Q: What does r2SCAN+rVV10 give for MgSiO<sub>2</sub>(CO<sub>3</sub>) in P1?
A: The formation energy is -2.42 eV per atom.

Task: estimate the r2SCAN result for TlTiHF<sub>6</sub> in P1.
Answer: nearest neighbours (H–F) 1.07 Å, nearest neighbours (Ti–F) 1.79 Å and nearest neighbours (Tl–F) 2.79 Å

Task: estimate the HSE06 with spin–orbit coupling result for AgGaTeSe in I2<sub>1</sub>2<sub>1</sub>2<sub>1</sub>.
Answer: undoped carriers of each sign (600 K) 1.1e+14 per cm³ and undoped carriers of each sign (900 K) 1.2e+16 per cm³

Task: estimate the r2SCAN result for BaIrF<sub>6</sub> in R-3m.
Answer: electron density of states mass 10 m_e, effective density of conduction states at 300 K 8.1e+20 per cm³, distance to the next conduction band of its spin 2.76 eV, distance to the conduction bottom of the other spin 2.48 eV, hole mass 14 m_e and hole density of states mass 8.5 m_e

Q: What does r2SCAN give for ε-Ag<sub>3</sub>Sn in Pmmn?
A: The nearest neighbours (Ag–Ag) is 2.94 Å and the nearest neighbours (Ag–Sn) is 2.97 Å.

Q: What does rev-vdW-DF2 give for a Fe<sub>Pt</sub> center (11-fold site) in Pt<sub>2</sub>Si in P31m (1-in-18 replacement)?
A: The density of states within about 0.4 eV of the Fermi level is 0.260 states/eV per atom, the spin polarisation near the Fermi level is -36.19 %, the net spin moment of the cell is 2.63 μB and the largest spin moment on one atom is 2.499 μB.

Task: estimate the r2SCAN result for Ti4ZnC2Sb in P-6m2.
Answer: unscreened plasma energy of free electrons 3.68 eV, least unscreened plasma energy over polarisations 1.76 eV, lowest plasmon 15.89 eV, plasmonic quality −ε1/ε2 at 633 nm 0.36, sunlight absorbed by an opaque piece 42 % and daylight through a 10 nm film 33 %

Task: estimate the PBEsol result for CdGaSbSe in R3m.
Answer: bulk modulus 52 GPa

Q: What does PBEsol give for FrRb3Br4 in Cmmm?
A: The volume is 42.5 Å³ per atom.

Task: estimate the a learned potential result for a-AlSiTaYO<sub>x</sub> (Al:Si:Ta:Y = 38:30:25:7).
Answer: density 4.034 g/cm³, number density 70.089 atoms/nm³ and mean coordination of the cations 4.613

Task: estimate the r2SCAN result for the (11-1) surface plane of SrZrGe<sub>2</sub>O<sub>7</sub> in C2 (terminated by O over O and Zr and, on the other side, terminated by O over Sr).
Answer: mean surface energy 1.33 J/m² and mean tensile surface stress averaged over directions 1.3 N/m

Task: estimate the r2SCAN result for WMoGe<sub>4</sub> in P4/mmm.
Answer: colour CIELAB (L*) 80, colour CIELAB (a*) 2, colour CIELAB (b*) -3 and colour CIELAB (C*) 3

Q: What does PBEsol+DMFT give for BaPdO<sub>3</sub> in P6<sub>3</sub>/mmc?
A: The largest lasting moment of a d shell in the paramagnet is 0.000 μB and the largest instantaneous moment of a d shell is 1.109 μB.

Q: What does r2SCAN+rVV10 give for Tl<sub>3</sub>VS<sub>4</sub> in I-43m?
A: The field gradient Vzz (Tl) is -13.9 ×10²¹ V/m², the field gradient's asymmetry (Tl) is 0.00, the field gradient Vzz (V) is 0.00 ×10²¹ V/m², the field gradient Vzz (S) is -1.96 ×10²¹ V/m², the field gradient's asymmetry (S) is 0.00 and the quadrupole coupling size (S) is 3.30 MHz.

Q: What does r2SCAN give for TaW<sub>2</sub>MnB<sub>4</sub> in Pmm2?
A: The reflectance (450 nm) is 48 %, the reflectance (550 nm) is 51 %, the reflectance (633 nm) is 54 % and the reflectance (650 nm) is 55 %.

Task: estimate the r2SCAN+rVV10 result for Ba<sub>2</sub>RhPd<sub>3</sub>Bi<sub>4</sub> in P-4m2.
Answer: interband ε2 (0.5 eV) 55, interband ε2 (0.75 eV) 35, interband ε2 (1 eV) 31, interband ε2 (1.25 eV) 19, interband ε2 (1.5 eV) 11 and interband ε2 (2 eV) 8.1